Simulation summary

Crystal, Space group, Case, Theory, Remark, Calculated E_gap [eV], experiment
Y2Ni4InGa3, "P-4m2, No. 115", -, r²SCAN, -, 0.00, -
ScAuTe3, Cmc21, -, HSE06+D3(BJ), -, 0.00, -
Al4AsP3, "Pmm2, No. 25", -, HSE06, -, 2.02, -
MoAs2, "C2/m, No. 12", external pressure of 20 GPa, HSE06, -, 0.00, "MoAs2 (C2/m) at ambient pressure: band gap = 0 eV (a metal, no gap)"
Mg3AgZn2, "P4/mmm, No. 123", -, HSE12+SOC, -, 0.00, -
Ca2LaY, P4mm, "(110) surface, 7.9 Å film", HSE06, -, 0.00, -
Zr4CAs2N, "P-3m1, No. 164", -, r²SCAN, -, 0.00, -
Ta4W4CuCd, C2/m, -, r²SCAN, -, 0.00, -
Ba4ScWReO12, "R3m, No. 160", -, HSE06, -, 3.26, -
LaSe2S, "Cmcm, No. 63", -, HSE06, -, 0.00, -
In2ZrBr6, "R-3, No. 148", -, r²SCAN, -, 2.31, -
YSb3S6, "P2_1/m, No. 11", -, G0W0 with spin-orbit coupling, -, 1.63, -
CrSn3Br2Cl6, "C2/m, No. 12", -, HSE06, -, 2.31, -
Cd2MgZn5Te8, "Cm, No. 8", -, HSE06, -, 1.99, -
CuAgP4, "P2_1/c, No. 14", -, HSE06, -, 1.36, -
MgSnZn4O6, "P3, No. 143", -, DD-RSH-CAM, -, 3.34, -
K2Ba4Fe4Sn3O17, "R32, No. 155", -, HSE06, -, 2.56, -
Na2PbUS4, "P2/m, No. 10", -, HSE06, -, 2.32, -
Ca4SSe3, "Cmmm, No. 65", -, HSE06, -, 3.07, -
Sr2ScSbO6, "P2_1/c, No. 14", -, HSE06, -, 5.71, -
Be2HgZnTeSe3, "Cm, No. 8", -, HSE06, -, 1.48, -
In2TeS4, "I4/m, No. 87", -, HSE06, -, 2.39, -
C12H12CrO6, "R3c, No. 161", -, r2SCAN+rVV10, -, 3.67, -
Cs4BeSb2, R-3m, -, HSE06, -, 1.73, -
Zn8Ta7SbO28, "Cm, No. 8", -, r2SCANh, -, 4.52, -
β-V2O5, "P2_1/m, No. 11", -1.2% biaxial strain parallel to (001), DD-r2SCANH, -, 3.26, "unstrained V2O5 (orthorhombic, Pmmn): optical gap = 2.2 eV (single crystal, optical absorption edge)"
V10InGa, C2/m, +2% biaxial strain in the (100) plane, HSE06, -, 0.00, -
C12H18S6, "R-3, No. 148", -, HSE06, -, 4.48, -
NiRhP, "P-62m, No. 189", -, r²SCAN, -, 0.00, -
ZrRuCoGa, "F-43m, No. 216", -, HSEsol, doubtful, 0.36, -
Pb2OClF, "Cmme, No. 67", -, HSE06, -, 3.56, -
SrLaPd2P2, "P6_3/mmc, No. 194", -, r²SCAN, -, 0.00, -